DFT results

tetragonal Sr2CuTeO6 in No. 87 by DFT-r2SCAN → volume of the conventional unit cell 251.2 Å³, number of atoms in the cell 20
trigonal Ga6P5Sb in No. 156 by DFT-r2SCAN → volume of the conventional unit cell (Z = 1) 258.9 Å³
BaSe in Pm-3m by WC → volume of the conventional unit cell (Z = 1) 60.72 Å³
PbBiO2Cl in Cmcm by DFT-PBEsol → volume of the conventional unit cell 383.8 Å³, number of atoms in the cell 20
tetragonal U3Si in No. 140 by HSE06+D3 → volume of the conventional unit cell (16 atoms) 289.9 Å³
cubic TaRuFeZn in No. 216 by DFT-PBEsol → volume of the conventional unit cell (16 atoms) 215.6 Å³, volume per atom 13.47 Å³
Ti2CSb in R-3m by DFT-r2SCAN → volume of the conventional unit cell (hexagonal axes) 182.6 Å³, number of atoms in the cell 12
Lu3CSb in Pm-3m by DFT-r2SCAN → volume of the conventional unit cell 104.9 Å³, number of atoms in the cell 5, volume per atom 20.98 Å³
monoclinic Hf3SnO8 in No. 3 by DFT-r2SCAN → volume of the conventional unit cell (Z = 1) 145.9 Å³
V5AgC2 in Immm by DFT-PBEsol → volume of the conventional unit cell (16 atoms) 183.6 Å³, volume per atom 11.47 Å³
monoclinic ordered Sn0.5Ge0.25Si0.25O2 in No. 6 by DFT-PBEsol → volume of the conventional unit cell 124.5 Å³, number of atoms in the cell 12
tetragonal ordered Pt4NiZn0.5Hg0.5 in No. 139 by HISS → volume of the conventional unit cell (24 atoms) 354.7 Å³
hexagonal Cd(SH)Cl in No. 186 by r2SCAN+rVV10 → volume of the conventional unit cell 160.8 Å³, number of formula units Z 2
tetragonal Fe2Ga5Cl9 in No. 107 by r2SCAN+rVV10 → volume of the conventional unit cell 730.2 Å³, number of formula units Z 2, volume per atom 22.82 Å³
Cs2MgH4 in I4/mmm by sX-LDA → volume of the conventional unit cell 247.5 Å³, number of atoms in the cell 14, volume per atom 17.68 Å³
tetragonal MgPbSSe in No. 123 by MS-B86bl → volume of the conventional unit cell 98.34 Å³, number of formula units Z 1